Calculated properties

compound	symmetry	method	theoretical bandgap energy [eV]
LaInOSe2	P4/nmm	DSH	1.83